Y2SbTe2(0 1 0) surface [Ibam, orthorhombic] | DFT (r2SCAN) | vacuum work function 3.95 eV
Ta4AlC3 MAX phase(0001) surface, top layer Ta, then C | DFT (r2SCAN) | vacuum work function 4.82 eV
Nb3Ru5B2(1 1 0) surface [P4/mbm, tetragonal], top layer B, then NbRu2 | DFT (r2SCAN) | vacuum work function 4.33 eV
Mg3Pd(10-12) surface [P63/mmc, hexagonal] | DFT (r2SCAN) | vacuum work function 3.61 eV
Ca2Zn3Ge(1 1 0) surface [Pmc21, orthorhombic], 3.8 Å slab | DFT (LDA) | vacuum work function 3.68 eV
Y4RhAl(1 1 1) surface [F-43m, cubic], top layer 3 Y, then RhAl3 | DFT (r2SCAN) | vacuum work function 2.84 eV
Zr3Ti3Ge2Si(10-10) surface [P-62m, hexagonal], 18.2 Å slab | optPBE-vdW | vacuum work function 3.75 eV
PdHg(0 0 1) surface [P213, cubic], 13.0 Å slab | r²SCAN+SOC | vacuum work function 4.53 eV
GdAgGe [P-62m], (11-21) surface, ending in 2 Ge over 2 Gd | DFT (r2SCAN) | vacuum work function 3.94 eV
Sc3GeTe2(0 0 1) surface [Fddd, orthorhombic], 12.0 Å slab | r²SCAN+SOC | vacuum work function 3.69 eV
Cu5Al4(1 1 0) surface [I4/mmm, tetragonal], 11.1 Å slab | DFT (r2SCAN) (remark: doubtful: the k-mesh, or the interpolation on it, may be too coarse) | vacuum work function 4.51 eV
Tm2In3(2 1 0) surface [P4/m, tetragonal] | DFT (r2SCAN) | vacuum work function 3.77 eV
Y3RhSi2(1 0 1) surface [Pnma, orthorhombic], top layer Y, then Y and YSi2 | DFT (r2SCAN) | vacuum work function 2.96 eV
DyCr4Al8 [I4/mmm], (100) surface, ending in DyAl4 over Al | DFT (r2SCAN) | vacuum work function 4.29 eV
Li6CuGa2(10-14) surface [R-3m, rhombohedral] | DFT (r2SCAN) | vacuum work function 2.89 eV
Hf3Sn(2 2 1) surface [Cmcm, orthorhombic] | DFT (r2SCAN) | vacuum work function 4.09 eV
Mn8N(1 1 0) surface [I4/mmm, tetragonal], top layer Mn4N, then Mn | DFT (r2SCAN) | vacuum work function 3.98 eV
RhAg8(1 1 0) surface [I4/mmm, tetragonal] | DFT (r2SCAN) | vacuum work function 4.25 eV
Sm3Os(1 0 0) surface [Pnma, orthorhombic], top layer 2 Sm, then Os | DFT (r2SCAN) | vacuum work function 2.71 eV
VMnFeAl(1 1 0) surface [F-43m, cubic], 4.0 Å slab | DFT (r2SCAN) (remark: doubtful) | vacuum work function 4.50 eV
Sr3Al10Si2(1 1 6) surface [I4/mmm, tetragonal] | DFT (r2SCAN) | vacuum work function 3.83 eV
Po3Te2(11-26) surface [R-3m, rhombohedral] | r²SCAN+rVV10 | vacuum work function 4.64 eV
Ti2In5(1 0 0) surface [P4/mbm, tetragonal], top layer In, then In and Ti | DFT (r2SCAN) | vacuum work function 4.07 eV
La3Ag4Si4(1 1 4) surface [Immm, orthorhombic], top layer Si, then Si and LaAg | DFT (r2SCAN) | vacuum work function 3.65 eV
Zr2TcRu [Fm-3m], (211) surface | DFT (r2SCAN) | vacuum work function 3.61 eV
Zr3O(01-12) surface [R-3c, rhombohedral] | DFT (r2SCAN) | vacuum work function 3.55 eV
Nb2V3Ge(01-15) surface [R-3m, rhombohedral] | DFT (PBEsol) | vacuum work function 4.19 eV
V2PdC [R-3m], (10-11) surface, ending in V over C | DFT (r2SCAN) | vacuum work function 3.58 eV
Hf2Ti3N4(10-13) surface [P-3m1, trigonal] | DFT (r2SCAN) | vacuum work function 2.89 eV
YAlC [Cmcm], (001) surface | vdW-DF3-opt2 | vacuum work function 3.81 eV
La4MgCo(1 1 1) surface [F-43m, cubic], top layer 3 La, then Mg3Co | DFT (r2SCAN) | vacuum work function 2.69 eV
Nb6Zn7(10-11) surface [R-3m, rhombohedral], top layer half a plane of Zn, then 2 Zn | DFT (r2SCAN) | vacuum work function 4.40 eV